Calculated properties

formula	symmetry	case	functional	remark	result
Ir₅Pt	Cmmm, orthorhombic	-	r²SCAN+SOC	-	density of states within about 0.2 eV of the Fermi level 0.962 states/eV per atom
Pt₂Si(100) grown on RbCaF₃(100)	-	-	r²SCAN+rVV10	-	shortest distance across 1.74 Å; interface dipole 1.66 eV
HfMoSn₄	I4/mcm, tetragonal	-	r2SCAN	-	calculated band gap 0.00 eV
Ba4PbO5	I4	-	r2SCAN	-	gap slope with pressure -33.0 meV/GPa; calculated gap slope with log volume 2.27 eV; calculated least direct gap slope with log volume 1.32 eV; hydrostatic bulk modulus 68.7 GPa
amorphous In77Sn23 oxide	-	-	r²SCAN+rVV10	a learned potential made the glass	electronic dielectric constant 4.46; static dielectric constant 15.9
V₃Mo₃Si₂	R32, rhombohedral	-	HSE06	-	density of states within about 0.2 eV of the Fermi level 0.281 states/eV per atom
KYCrCl6	C2/c	-	r²SCAN+SOC	-	magnetic anisotropy constant 0.22 MJ/m³; magnetic anisotropy energy 0.36 meV per magnetic atom; spin magnetisation 0.18 T
AgMn₂Se₄	P2/m, monoclinic	-	r²SCAN+SOC	-	magnetic anisotropy constant 0.42 MJ/m³; magnetic anisotropy energy 0.20 meV per magnetic atom; magnetic anisotropy field 2.0 T; magnetic hardness parameter 1.35; bound on the energy product 57 kJ/m³; spin magnetisation 0.53 T
Ag₂MgGeSe₄	I4̄, tetragonal	-	derived from AMSET without the carriers' screening of phonons (r²SCAN's bands fitted to HSE06's, with spin-orbit coupling), and from the phonons' Boltzmann equation (r²SCAN)	-	peak figure of merit with electrons at 600 K for the lattice scaled from 300 K 0.66
Sc5PdGa2	I4/mcm	-	r2SCAN	-	resistivity times mean free path along worst axis 37.9 ×10⁻¹⁶ Ω m²
Ti₆Ge₅	Ibam, orthorhombic	-	r2SCAN	-	phonon-limited resistivity at 300 K along the best direction in r2SCAN 89.18 μΩ cm; ratio of the highest to the lowest resistivity by direction in r2SCAN 5.71; phonon-limited resistivity at 77 K by Ziman's formula in r2SCAN 23.20 μΩ cm; rise of the phonon-limited resistivity with temperature at 300 K in r2SCAN 0.373 % per K; Drude lifetime of the electrons at 300 K in r2SCAN 6.7 fs; plasma energy in r2SCAN 2.05 eV
CaPt₂Sb₂	P2₁/m, monoclinic	-	r2SCAN	-	elastic constant (C46) -2.6 GPa
Ba₂SnTe₃	C2/c, monoclinic	free carriers (electrons)	r²SCAN+SOC	-	Seebeck coefficient at 900 K (doping 1e+18 per cm³) -683 μV/K; Seebeck coefficient at 900 K (doping 1e+19 per cm³) -485 μV/K; Seebeck coefficient at 900 K (doping 1e+20 per cm³) -290 μV/K; Seebeck coefficient at 900 K (doping 1e+21 per cm³) -118 μV/K
WAl	P4/nmm	on the lattice of WSi	LAK	-	density of states within about 0.2 eV of the Fermi level 0.410 states/eV per atom; mean Fermi velocity 4.803 10⁵ m/s
SrZrPd₆	P4/mmm, tetragonal	-	r2SCAN	-	states at the Fermi level per eV per atom of its element (Sr 4d) 0.30; states at the Fermi level per eV per atom of its element (Zr 4d) 0.43; states at the Fermi level per eV per atom of its element (Pd 4d) 0.11
Rb2CdF2Cl2	I4/mmm	-	HSE06	-	volume 24.4 Å³/atom